According to r2SCAN+rVV10 shifted to the HSE06 gap, monoclinic C₄H₄BrKN₂O₃ [P2₁/c] has a long-wavelength refractive index of 1.69, an optical dielectric constant of 2.85, a n(589 nm) of 1.72, a long-wavelength birefringence of 0.217, a birefringence at 589 nm of 0.234 and an Abbe number of 34. At the r2SCAN+rVV10 shifted to the HSE06 gap level, Fr2P2S6 [Immm] shows a long-wavelength refractive index of 2.01, an optical dielectric constant of 4.03, a n(589 nm) of 2.08, a long-wavelength birefringence of 0.172, a birefringence at 589 nm of 0.207 and an Abbe number of 17. According to r2SCAN+rVV10 shifted to the HSE06 gap, C26H32CaN2O14P2 [P-1] has a long-wavelength refractive index of 1.74, an optical dielectric constant of 3.01, a n(589 nm) of 1.78, a long-wavelength birefringence of 0.330, a birefringence at 589 nm of 0.379 and an Abbe number of 22. According to r2SCAN shifted to the HSE06 gap, monoclinic Ba₂CmF₈ [C2/m] has a long-wavelength refractive index of 1.69, an optical dielectric constant of 2.85, a n(589 nm) of 1.79, a long-wavelength birefringence of 0.075, a birefringence at 589 nm of 0.133 and a photon energy hν at the 1 per micron onset of direct absorption of 2.51 eV. At the r2SCAN shifted to the HSE06 gap level, LaNpN2Te [Cmcm] shows a long-wavelength refractive index of 3.34, an optical dielectric constant of 11.1, a n(589 nm) of 3.35, a long-wavelength birefringence of 0.480, a birefringence at 589 nm of 0.379 and a photon energy hν at the 1 per micron onset of direct absorption of 1.20 eV. According to r2SCAN shifted to the HSE06 gap, monoclinic CaMgGe₂S₆ [C2/c] has a long-wavelength refractive index of 2.34, an optical dielectric constant of 5.50, a n(589 nm) of 2.50, a long-wavelength birefringence of 0.063, a birefringence at 589 nm of 0.112 and a photon energy hν at the 1 per micron onset of direct absorption of 2.51 eV. According to r2SCAN+rVV10 shifted to the HSE06 gap, monoclinic Eu(NH₃)₂Br₂ [C2/m] has a long-wavelength refractive index of 1.61, an optical dielectric constant of 2.61, a n(589 nm) of 1.65, a long-wavelength birefringence of 0.090, a birefringence at 589 nm of 0.111 and an Abbe number of 22. According to r2SCAN shifted to the HSE06 gap, monoclinic BaGe(AsO₄)₂ [C2/m] has a long-wavelength refractive index of 1.75, an optical dielectric constant of 3.05, a n(589 nm) of 1.77, a long-wavelength birefringence of 0.049, a birefringence at 589 nm of 0.050 and an Abbe number of 53. At the r2SCAN+rVV10 shifted to the HSE06 gap level, Tl2PdI2Cl2 [Pmm2] shows a long-wavelength refractive index of 2.22, an optical dielectric constant of 4.93, a n(589 nm) of 2.40, a long-wavelength birefringence of 0.281, a birefringence at 589 nm of 0.464 and a photon energy hν at the 1 per micron onset of direct absorption of 2.36 eV. At the r2SCAN+rVV10 shifted to the HSE06 gap level, monoclinic LiGaBr₃ [P2₁/m] shows a long-wavelength refractive index of 1.94, an optical dielectric constant of 3.77, a n(589 nm) of 2.00, a long-wavelength birefringence of 0.023, a birefringence at 589 nm of 0.012 and an Abbe number of 23. According to r2SCAN+rVV10 shifted to the HSE06 gap, gamma-In2S3 [P-3m1] has a long-wavelength refractive index of 2.66, an optical dielectric constant of 7.06, a n(589 nm) of 2.94, a long-wavelength birefringence of 0.022, a birefringence at 589 nm of 0.022 and a photon energy hν at the 1 per micron onset of direct absorption of 2.00 eV. In experiments on In2S3 (β, I41/amd), the electronic permittivity is 6.5 (300 K, n-type). In experiments on In2S3 (γ, P-3m1), the refractive index is 2.84 (300 K, Sb-doped). At the r2SCAN shifted to the HSE06 gap level, ZnMo2O7 [P21] shows a long-wavelength refractive index of 2.01, an optical dielectric constant of 4.05, a n(589 nm) of 2.07, a long-wavelength birefringence of 0.092, a birefringence at 589 nm of 0.098 and an Abbe number of 25. According to r2SCAN+rVV10 shifted to the HSE06 gap, triclinic C₁₈H₁₃ClN₂O₂ [P1̄] has a long-wavelength refractive index of 1.99, an optical dielectric constant of 3.97, a n(589 nm) of 2.21, a long-wavelength birefringence of 0.738, a birefringence at 589 nm of 1.121 and a photon energy hν at the 1 per micron onset of direct absorption of 2.58 eV. At the r2SCAN+U shifted to the HSE06 gap level, gasparite-(Ce) (CeAsO₄) shows a long-wavelength refractive index of 1.81, an optical dielectric constant of 3.28, a n(589 nm) of 1.83, a long-wavelength birefringence of 0.041, a birefringence at 589 nm of 0.041 and an Abbe number of 60. When it is measured, the refractive index is 1.92 (gasparite, monazite type, at 589 nm, greatest principal value, natural mineral). According to r2SCAN+U shifted to the HSE06 gap, potassium jarosite (KFe₃(SO₄)₂(OH)₆) has a long-wavelength refractive index of 1.75, an optical dielectric constant of 3.07, a n(589 nm) of 1.80, a long-wavelength birefringence of 0.057, a birefringence at 589 nm of 0.073 and an Abbe number of 22. Experiment gives it a refractive index of 1.82 (jarosite, at 589 nm, single value) and a size of the birefringence of 0.1 (jarosite, at 589 nm). According to r2SCAN+rVV10 shifted to the HSE06 gap, rhombohedral GeSb₂Te₄ [R3m] has a long-wavelength refractive index of 6.74, an optical dielectric constant of 45.4, a n(589 nm) of 5.03, a long-wavelength birefringence of 0.874, a birefringence at 589 nm of 1.891 and a photon energy hν at the 1 per micron onset of direct absorption of 0.44 eV. Measurements on GeSb2Te4 (amorphous) find a refractive index of 4.1 (film, at 650 nm). At the r2SCAN shifted to the HSE06 gap level, La2YNpO8 [P2/m] shows a long-wavelength refractive index of 2.38, an optical dielectric constant of 5.64, a n(589 nm) of 2.64, a long-wavelength birefringence of 0.168, a birefringence at 589 nm of 0.181 and a photon energy hν at the 1 per micron onset of direct absorption of 2.28 eV. At the r2SCAN+U+rVV10 shifted to the HSE06 gap level, tetragonal RbTl₂MnCl₅ [I4/mcm] shows a long-wavelength refractive index of 1.92, an optical dielectric constant of 3.70, a n(589 nm) of 1.98, a long-wavelength birefringence of 0.037, a birefringence at 589 nm of 0.046 and an Abbe number of 23. At the r2SCAN shifted to the HSE06 gap level, rhombohedral Li₄RaAs₂ [R3̄m] shows a long-wavelength refractive index of 2.78, an optical dielectric constant of 7.75, a n(589 nm) of 3.43, a long-wavelength birefringence of 0.225, a birefringence at 589 nm of 0.355 and a photon energy hν at the 1 per micron onset of direct absorption of 1.75 eV. According to r2SCAN+rVV10 shifted to the HSE06 gap, orthorhombic Ca₅P₃ [Pnma] has a long-wavelength refractive index of 2.94, an optical dielectric constant of 8.66, a n(589 nm) of 3.01, a long-wavelength birefringence of 0.140, a birefringence at 589 nm of 0.430 and a photon energy hν at the 1 per micron onset of direct absorption of 1.07 eV. At the r2SCAN shifted to the HSE06 gap level, Eu(SeO3)Cl [Pnma] shows a long-wavelength refractive index of 1.85, an optical dielectric constant of 3.41, a n(589 nm) of 1.96, a long-wavelength birefringence of 0.119, a birefringence at 589 nm of 0.146 and a photon energy hν at the 1 per micron onset of direct absorption of 2.73 eV. At the r2SCAN+U shifted to the HSE06 gap level, monoclinic KFeGaF₆ [C2/c] shows a long-wavelength refractive index of 1.41, an optical dielectric constant of 2.00, a n(589 nm) of 1.42, a long-wavelength birefringence of 0.009, a birefringence at 589 nm of 0.009 and an Abbe number of 79. According to r2SCAN+rVV10 shifted to the HSE06 gap, C13H17N3O [P21] has a long-wavelength refractive index of 1.71, an optical dielectric constant of 2.91, a n(589 nm) of 1.74, a long-wavelength birefringence of 0.182, a birefringence at 589 nm of 0.206 and an Abbe number of 29. At the r2SCAN shifted to the HSE06 gap level, monoclinic Ag₂CdSiTeS₃ [Cm] shows a long-wavelength refractive index of 2.53, an optical dielectric constant of 6.42, a n(589 nm) of 2.78, a long-wavelength birefringence of 0.121, a birefringence at 589 nm of 0.266 and a photon energy hν at the 1 per micron onset of direct absorption of 2.03 eV. According to r2SCAN+rVV10 shifted to the HSE06 gap, Cs2RbTaPo4 [I-42m] has a long-wavelength refractive index of 2.40, an optical dielectric constant of 5.77, a n(589 nm) of 2.91, a long-wavelength birefringence of 0.022, a birefringence at 589 nm of 0.035 and a photon energy hν at the 1 per micron onset of direct absorption of 1.83 eV. According to r2SCAN+rVV10 shifted to the HSE06 gap, tetragonal Rb₃Pb₂I₂Br₅ [I4/mmm] has a long-wavelength refractive index of 2.01, an optical dielectric constant of 4.04, a n(589 nm) of 2.17, a long-wavelength birefringence of 0.027, a birefringence at 589 nm of 0.010 and a photon energy hν at the 1 per micron onset of direct absorption of 2.51 eV. At the r2SCAN+rVV10 shifted to the HSE06 gap level, C13H8N2OTe [C2] shows a long-wavelength refractive index of 2.12, an optical dielectric constant of 4.49, a n(589 nm) of 2.57, a long-wavelength birefringence of 0.787, a birefringence at 589 nm of 1.486 and a photon energy hν at the 1 per micron onset of direct absorption of 2.07 eV. According to r2SCAN shifted to the HSE06 gap, Mg2Hg2RuO6 [C2/m] has a long-wavelength refractive index of 2.24, an optical dielectric constant of 5.01, a n(589 nm) of 2.39, a long-wavelength birefringence of 0.398, a birefringence at 589 nm of 0.527 and a photon energy hν at the 1 per micron onset of direct absorption of 2.67 eV. According to r2SCAN+U shifted to the HSE06 gap, FrCuFeF6 [P1] has a long-wavelength refractive index of 1.55, an optical dielectric constant of 2.40, a n(589 nm) of 1.56, a long-wavelength birefringence of 0.050, a birefringence at 589 nm of 0.057 and an Abbe number of 45. At the r2SCAN shifted to the HSE06 gap level, PdCr6S8 [R-3] shows a long-wavelength refractive index of 3.89, an optical dielectric constant of 15.1, a n(589 nm) of 3.47, a long-wavelength birefringence of 0.081, a birefringence at 589 nm of 0.615 and a photon energy hν at the 1 per micron onset of direct absorption of 0.87 eV. At the r2SCAN shifted to the HSE06 gap level, monoclinic AgCrO₃F [C2/m] shows a long-wavelength refractive index of 2.17, an optical dielectric constant of 4.70, a n(589 nm) of 2.33, a long-wavelength birefringence of 0.364, a birefringence at 589 nm of 0.461 and an Abbe number of 8.2. At the r2SCAN+rVV10 shifted to the HSE06 gap level, triclinic C₁₃H₁₀ClNO [P1̄] shows a long-wavelength refractive index of 1.85, an optical dielectric constant of 3.41, a n(589 nm) of 1.91, a long-wavelength birefringence of 0.465, a birefringence at 589 nm of 0.545 and an Abbe number of 17.